Computed values

## Al$_{4}$TiO$_{8}$ in #12
r2SCAN results
frequency ω of the strongest infrared-active mode: 590 cm⁻¹
I$_{IR}$ of the strongest band: 2305 km/mol
sum of IR intensities: 13136 km/mol
highest infrared-active longitudinal optical mode frequency: 928 cm⁻¹

## SrBiO(AsO4) in P-1
r2SCAN results
frequency ω of the strongest infrared-active mode: 729 cm⁻¹
I$_{IR}$ of the strongest band: 1147 km/mol
sum of IR intensities: 5392 km/mol
highest infrared-active longitudinal optical mode frequency: 875 cm⁻¹

## α-trilithium nitride
r2SCAN results
frequency ω of the strongest infrared-active mode: 432 cm⁻¹
I$_{IR}$ of the strongest band: 1235 km/mol
sum of IR intensities: 2163 km/mol
highest infrared-active longitudinal optical mode frequency: 745 cm⁻¹

## Na3Mg(CO3)(PO4) in P21/m
r2SCAN results
frequency ω of the strongest infrared-active mode: 1427 cm⁻¹
I$_{IR}$ of the strongest band: 1000 km/mol
sum of IR intensities: 6581 km/mol
highest infrared-active longitudinal optical mode frequency: 1595 cm⁻¹

## Mg$_{2}$Cr$_{3}$VS$_{8}$ in #166
r2SCAN and HSE06 results
frequency ω of the strongest infrared-active mode: 380 cm⁻¹
I$_{IR}$ of the strongest band: 1136 km/mol
sum of IR intensities: 5429 km/mol
highest infrared-active longitudinal optical mode frequency: 415 cm⁻¹

## Cu(NO$_{3}$)$_{2}$ (cupric nitrate) in #31
r2SCAN and HSE06 results
frequency ω of the strongest infrared-active mode: 1282 cm⁻¹
I$_{IR}$ of the strongest band: 1897 km/mol
sum of IR intensities: 5147 km/mol
highest infrared-active longitudinal optical mode frequency: 1548 cm⁻¹

## MgNiO$_{2}$ in #123
PBEsol+U results
frequency ω of the strongest infrared-active mode: 390 cm⁻¹
I$_{IR}$ of the strongest band: 1449 km/mol
sum of IR intensities: 2295 km/mol
highest infrared-active longitudinal optical mode frequency: 634 cm⁻¹

## Sr$_{4}$Fe$_{2}$WMoO$_{12}$ in #2
r2SCAN+U and PBEsol+U results
frequency ω of the strongest infrared-active mode: 231 cm⁻¹
I$_{IR}$ of the strongest band: 3274 km/mol
sum of IR intensities: 26357 km/mol
highest infrared-active longitudinal optical mode frequency: 752 cm⁻¹

## SrLaAuSeS2 in Cmcm
r2SCAN+rVV10 and r2SCAN results
frequency ω of the strongest infrared-active mode: 174 cm⁻¹
I$_{IR}$ of the strongest band: 501 km/mol
sum of IR intensities: 1881 km/mol
highest infrared-active longitudinal optical mode frequency: 272 cm⁻¹

## 4H-BaSrMn$_{2}$O$_{6}$
r2SCAN+U and HSE06 results
frequency ω of the strongest infrared-active mode: 535 cm⁻¹
I$_{IR}$ of the strongest band: 4120 km/mol
sum of IR intensities: 11894 km/mol
highest infrared-active longitudinal optical mode frequency: 773 cm⁻¹

## SrTe$_{2}$F$_{10}$ in #15
r2SCAN+rVV10 and r2SCAN results
frequency ω of the strongest infrared-active mode: 394 cm⁻¹
I$_{IR}$ of the strongest band: 474 km/mol
sum of IR intensities: 3966 km/mol
highest infrared-active longitudinal optical mode frequency: 634 cm⁻¹

## CuNi$_{2}$(PO$_{4}$)$_{2}$ in #2
r2SCAN+U and HSE06 results
frequency ω of the strongest infrared-active mode: 974 cm⁻¹
I$_{IR}$ of the strongest band: 1835 km/mol
sum of IR intensities: 8167 km/mol
highest infrared-active longitudinal optical mode frequency: 1187 cm⁻¹

## NaZnMoO4(OH) in Pnma
r2SCAN results
frequency ω of the strongest infrared-active mode: 3508 cm⁻¹
I$_{IR}$ of the strongest band: 1471 km/mol
sum of IR intensities: 5876 km/mol
highest infrared-active longitudinal optical mode frequency: 3537 cm⁻¹

## Sr$_{2}$GeSe$_{2}$S$_{2}$ in #40
r2SCAN+rVV10 and r2SCAN results
frequency ω of the strongest infrared-active mode: 239 cm⁻¹
I$_{IR}$ of the strongest band: 298 km/mol
sum of IR intensities: 1781 km/mol
highest infrared-active longitudinal optical mode frequency: 392 cm⁻¹

## dehydrated dioptase (copper(II) metasilicate)
PBEsol+U results
frequency ω of the strongest infrared-active mode: 1012 cm⁻¹
I$_{IR}$ of the strongest band: 612 km/mol
sum of IR intensities: 3244 km/mol
highest infrared-active longitudinal optical mode frequency: 1071 cm⁻¹

## BaCr(AsO$_{4}$)$_{2}$ in #12
r2SCAN+U and HSE06 results
frequency ω of the strongest infrared-active mode: 737 cm⁻¹
I$_{IR}$ of the strongest band: 2877 km/mol
sum of IR intensities: 11603 km/mol
highest infrared-active longitudinal optical mode frequency: 920 cm⁻¹